r2SCAN+rVV10 gives RbIn3S5 (P2/m) an electron effective mass of 0.50 m_e. r2SCAN+rVV10 gives C15H14BrN3O4 (P21) an electron effective mass of 19.00 m_e. PBEsol gives HgAl4As4Se (R3m) an electron effective mass of 0.09 m_e. LDA predicts that GeHfO8Sn2 (Cmm2) has an electron effective mass of 0.28 m_e.